Computed values

Compound, Symmetry, Method, Remark, Result
AsBrS, P2₁/c, r2SCAN+rVV10, without LO-TO splitting, highest Γ-point phonon frequency 380 cm⁻¹
Co₂PdY₃, P4/mmm, DFT (PBEsol), -, average volume per atom 18.9 A^3/atom
CoMnNd₂O₆, P2₁/c, r2SCAN+U, 4f levels left out, distance to the convex hull 0.0 meV per atom; ρ 7.13 g/cm^3; net moment of the non-4f electrons 6 μB per formula unit
Al₂Cu₅Zn₂, C2/m, r2SCAN meta-GGA, -, CIELAB lightness 82; colour parameter a* 1; color parameter b* 1; CIELAB chroma C* 2